## CaSnC4N4S4 (C2)
DSH results
calculated bandgap: 4.43 eV

## intermetallic CaPd6In5 (Cmmm, #65)
DFT-r2SCAN results
imaginary part of the interband dielectric function at 3 eV: 9.2
imaginary part of the interband dielectric function at 5 eV: 6.9

## RhOF (Pmmn, #59)
r2SCAN+rVV10 results
Rh 4d electron count per atom (filled states): 7.2
centre of gravity of the occupied Rh 4d states with respect to the top of the valence band: -2.68 eV
O 2p electron count per atom (filled states): 4.8
centre of gravity of the occupied O 2p states with respect to the top of the valence band: -5.62 eV
F 2p electron count per atom (filled states): 5.5
centre of gravity of the occupied F 2p states with respect to the top of the valence band: -5.30 eV

## intermetallic Ti13Rh8Al9 (R3m, #160)
DFT-r2SCAN results
titanium 3d density of states at the Fermi energy per eV per titanium atom: 0.32
rhodium 4d density of states at the Fermi energy per eV per rhodium atom: 0.11
aluminum 3p density of states at the Fermi energy per eV per aluminum atom: 0.085

## rock-salt ThC(001) slab, 10.6 Å slab
r2SCAN+SOC results
workfunction: 2.77 eV

## CuAlGeS4 (I-4, #82)
DFT-r2SCAN results
remark: signs depend on the cell's orientation
electro-optic tensor element r63: -2.02 pm/V
electro-optic tensor element r41: -1.78 pm/V
electro-optic tensor element r13: -1.04 pm/V
electro-optic tensor element r51: -0.88 pm/V

## MoNi4Pt3 (I4/mmm)
DFT-r2SCAN results
bulk modulus B: 244 GPa

## yttrium palladium silicide (Y3Pd2Si3) (Cmcm, #63)
r2SCAN+SOC results
remark: The undoped crystal's own electrons and holes change the coefficient by 10 μV/K or more up to 10²¹ per cm³ at 300 K, up to 10²¹ at 600 K and up to 10²¹ at 900 K, and the second set's often at heavier doping and lower temperature too. Those values hang on the overlap, and on giving electrons and holes the same relaxation time. HSE06 gives these bands no gap
ratio of a-axis electrical conductivity to relaxation time at room temperature without doping: 190 ×10¹⁸ per Ω m s
ratio of a-axis electrical conductivity to relaxation time at 600 K without doping: 190 ×10¹⁸ per Ω m s
ratio of a-axis electrical conductivity to relaxation time at 900 K without doping: 190 ×10¹⁸ per Ω m s
intrinsic b-axis conductivity per unit relaxation time (σb/τ) at room temperature: 170 ×10¹⁸ per Ω m s
intrinsic b-axis conductivity per unit relaxation time (σb/τ) at T = 600 K: 170 ×10¹⁸ per Ω m s
intrinsic b-axis conductivity per unit relaxation time (σb/τ) at T = 900 K: 170 ×10¹⁸ per Ω m s

## ZrMnCo2Ir2Al2 (P-4m2, #115)
DFT-r2SCAN results
imaginary part of the interband dielectric function at 0.5 eV: 18
imaginary part of the interband dielectric function at 0.75 eV: 17
imaginary part of the interband dielectric function at 1 eV: 18
imaginary part of the interband dielectric function at 1.25 eV: 20
imaginary part of the interband dielectric function at 1.5 eV: 19
imaginary part of the interband dielectric function at 2 eV: 21

## distorted inverse spinel LiCuVO4
DFT-r2SCAN results
effective mass of electrons along the crystallographic b axis: 3.7 mₑ

## Bi2OS2 (Cmc21, #36), electron carriers
r2SCAN+SOC results
remark: The undoped crystal's own electrons and holes change the coefficient by 10 μV/K or more up to 10¹⁸ per cm³ at 900 K, and the second set's often at heavier doping and lower temperature too. Those values hang on the gap, and on giving electrons and holes the same relaxation time. r2SCAN usually makes a gap too narrow. HSE06 gives these bands a gap of 1.29 eV
S (600 K, doping 1e+18 cm⁻³): -470 μV K⁻¹
S (600 K, doping 1e+19 cm⁻³): -277 μV K⁻¹
S (600 K, doping 1e+20 cm⁻³): -122 μV K⁻¹
S (600 K, doping 1e+21 cm⁻³): -82 μV K⁻¹

## intermetallic Mn2Pd6Cu (Immm, #71)
DFT-r2SCAN results
net magnetization: 0.00 μB per atom